Pt$_{2}$PbSn [Fdd2] was studied in SOGGA, where its volume of the conventional unit cell equals 1322 Å³, its number of formula units Z equals 16 and its volume per atom equals 20.65 Å³.